With r²SCAN with spin–orbit coupling, we obtain for GaTlSiO4 (P31c, trigonal) a valence spin splitting of 0.00 meV, a conduction spin splitting of 0.00 meV and a conduction spin splitting coefficient α of 0.08 eV Å.
With vdW-DF-C09, we obtain for the (10-11) surface plane of AgPt4 (R-3m, rhombohedral) (4.8 Å thin film) (remark: doubtful: it includes the strain energy of another functional's geometry) a surface energy of 2.35 J/m².
With r²SCAN+U, we obtain for VMg2F6 (P4_2/mnm, tetragonal) (300 K) a lattice thermal conductivity (a) of 13 W/(m K), a lattice thermal conductivity (b) of 13 W/(m K) and a lattice thermal conductivity (c) of 17 W/(m K).
Calculations on GaZn3AgS5 (P1, triclinic) with r²SCAN yield an elastic constant (C11) of 138 GPa, an elastic constant (C12) of 45.8 GPa, an elastic constant (C13) of 46.9 GPa, an elastic constant (C22) of 113 GPa, an elastic constant (C23) of 56.7 GPa and an elastic constant (C33) of 115 GPa.
With r²SCAN+U+rVV10, we obtain for CuTl3Rb3Cl8 (C2/m, monoclinic) an other spins edge below the valence band top of 0.02 eV and an other spins edge above the conduction band bottom of 2.86 eV.
Calculations on AlHf4Si4 (C2/m, monoclinic) with r²SCAN yield a states at the Fermi level of 0.40 per eV per atom.
With r²SCAN, we obtain for Sn3Rh6SrSi (P-6m2, hexagonal) a field gradient Vzz (Si) of 0.99 ×10²¹ V/m² and a field gradient's asymmetry (Si) of 0.00.
With r²SCAN, we obtain for Eu4N2HBr (R-3m, rhombohedral) a magnetisation of 2.06 T and a spin polarisation at Fermi level of 100 %.
Calculations on a substitutionally disordered alloy of GdLaCuO4 (I4/mmm, tetragonal) with r²SCAN yield a volume of 13.6 Å³ per atom.
With r²SCAN, we obtain for RhCoZrSc (F-43m, cubic) a nearest neighbours (Sc–Co) of 2.79 Å, a nearest neighbours (Zr–Co) of 2.79 Å and a nearest neighbours (Zr–Rh) of 2.79 Å.
Calculations on Au(001) on HfC(001) (rock salt structure) with r²SCAN+rVV10 yield a work of separation of 1.95 J/m², a work of adhesion (at most twice the metal's surface energy) of 1.95 J/m², a contact angle of 66 degrees and a spacing of 2.39 Å.
With r²SCAN+rVV10 with HSE06 band edges, we obtain for Be vacancy in Cd4BeSe5 (I-4) (remark: further charges may be stable) a unpaired electrons (charge +2) of 0.00, a unpaired electrons (charge 0) of 0.00, a unpaired electrons (charge -1) of 1 and a unpaired electrons (charge -2) of 0.00.